Computed values

crystal & symmetry & functional & result \\
\hline
Au1 Mn5 Pd6 & Immm & r²SCAN & mean Bader basin volume V_Bader of Mn 11.3 Å^3; mean Bader basin volume V_Bader of Pd 17.4 Å^3; mean Bader basin volume V_Bader of Au 18.7 Å^3 \\
Ag2 La1 Pt2 & I4/mmm & r²SCAN & mean Bader basin volume V_Bader of La 20.6 Å^3; mean Bader basin volume V_Bader of Pt 23.3 Å^3; mean Bader basin volume V_Bader of Ag 18.5 Å^3 \\
Ho2 O6 Rb3 Tb1 & C2/m & r²SCAN & mean Bader basin volume V_Bader of Rb 22.8 Å^3; mean Bader basin volume V_Bader of Tb 14.3 Å^3; mean Bader basin volume V_Bader of Ho 13.5 Å^3; mean Bader basin volume V_Bader of O 15.7 Å^3 \\
N1 Si1 Zr3 & Cmcm & r²SCAN & mean Bader basin volume V_Bader of Zr 15.4 Å^3; mean Bader basin volume V_Bader of Si 24.4 Å^3; mean Bader basin volume V_Bader of N 12.6 Å^3 \\
Au1 Mg6 Pt2 & P-3m1 & r²SCAN & mean Bader basin volume V_Bader of Mg 6.5 Å^3; mean Bader basin volume V_Bader of Pt 44.4 Å^3; mean Bader basin volume V_Bader of Au 34.6 Å^3 \\
F6 Mo1 Pb1 Rb1 & Imma & r2SCAN+U & mean Bader basin volume V_Bader of Rb 28.7 Å^3; mean Bader basin volume V_Bader of Pb 21.2 Å^3; mean Bader basin volume V_Bader of Mo 13.2 Å^3; mean Bader basin volume V_Bader of F 16.4 Å^3 \\
IrGa2Al & Cmcm & r²SCAN & mean Bader basin volume V_Bader of Ir 26.5 Å^3; mean Bader basin volume V_Bader of Ga 14.6 Å^3; mean Bader basin volume V_Bader of Al 8.0 Å^3 \\
Br4 Cs1 Hg2 & P1 & r2SCAN+rVV10 & mean Bader basin volume V_Bader of Cs 40.7 Å^3; mean Bader basin volume V_Bader of Hg 26.7 Å^3; mean Bader basin volume V_Bader of Br 38.1 Å^3 \\
Pd1 Pt1 Sr6 & R-3 & r²SCAN & mean Bader basin volume V_Bader of Sr 35.8 Å^3; mean Bader basin volume V_Bader of Pd 65.3 Å^3; mean Bader basin volume V_Bader of Pt 64.9 Å^3 \\
Au4 Pd5 Ti1 & C2/m & r²SCAN & mean Bader basin volume V_Bader of Ti 9.6 Å^3; mean Bader basin volume V_Bader of Pd 15.6 Å^3; mean Bader basin volume V_Bader of Au 17.7 Å^3 \\
Ca2 N1 Pt1 Ru1 & P4/mmm & r²SCAN & mean Bader basin volume V_Bader of Ca 12.3 Å^3; mean Bader basin volume V_Bader of Ru 21.0 Å^3; mean Bader basin volume V_Bader of Pt 31.9 Å^3; mean Bader basin volume V_Bader of N 11.8 Å^3 \\
Cl18 Cs1 Lu1 Nb6 & P-31c & r²SCAN & mean Bader basin volume V_Bader of Cs 41.2 Å^3; mean Bader basin volume V_Bader of Lu 13.6 Å^3; mean Bader basin volume V_Bader of Nb 13.8 Å^3; mean Bader basin volume V_Bader of Cl 27.9 Å^3 \\